First-principles data

Li2C6H4O8S2·2H2O in P-1, self-trapped electron by r2SCAN+rVV10 -> E_ST 0.66 eV, energy level below the conduction band minimum 1.45 eV, strain energy of the distorted lattice 0.79 eV, activation energy for hopping 0.23 eV
MgCd3S4 in No. 215, small electron polaron by r2SCAN+rVV10 (remark: no self-trapped carrier was found) -> E_ST 0.00 eV
YAM (YAM), small electron polaron by r²SCAN (remark: the carrier may be free) -> E_ST 0.42 eV, energy level below the conduction band minimum 2.20 eV, strain energy of the distorted lattice 1.78 eV
ullmannite-type IrSbSe, small electron polaron by r²SCAN (remark: no self-trapped carrier was found) -> E_ST 0.00 eV
Sr2Zr7O16 in R-3, self-trapped electron by r²SCAN (remark: the carrier may be free) -> E_ST 0.76 eV, energy level below the conduction band minimum 1.82 eV, strain energy of the distorted lattice 1.06 eV
indium oxide in No. 60, small electron polaron by r²SCAN (remark: no self-trapped carrier was found) -> E_ST 0.00 eV
AgVO3·H2O in No. 62, small electron polaron by r2SCAN+rVV10 -> E_ST 0.48 eV, energy level below the conduction band minimum 1.08 eV, strain energy of the distorted lattice 0.60 eV, activation energy for hopping 0.07 eV
Ba3ZnON2 in No. 123, small electron polaron by r²SCAN (remark: no self-trapped carrier was found) -> E_ST 0.00 eV
La2SiO4Se in No. 57, self-localized hole by r²SCAN -> E_ST 0.40 eV, energy level above the valence band maximum 1.40 eV, strain energy of the distorted lattice 1.00 eV
Ti3O3N2 in No. 63, small electron polaron by r²SCAN (remark: no self-trapped carrier was found) -> E_ST 0.00 eV
BiS2 in C2/m, self-trapped electron by r2SCAN+rVV10 (remark: no self-trapped carrier was found) -> E_ST 0.00 eV
Cu2In2SeS3 in No. 5, small electron polaron by r²SCAN (remark: no self-trapped carrier was found) -> E_ST 0.00 eV